formula	symmetry	functional	imaginary part of the interband dielectric function at 0.5 eV	imaginary part of the interband dielectric function at 0.75 eV	imaginary part of the interband dielectric function at 1 eV	imaginary part of the interband dielectric function at 1.25 eV	imaginary part of the interband dielectric function at 1.5 eV	imaginary part of the interband dielectric function at 2 eV
Zr2Ni7	C2/m	r²SCAN	92	66	49	41	34	24
Ho₅S₇	C2/m, No. 12	r²SCAN	1.3	3.7	4.4	3.4	2.8	1.2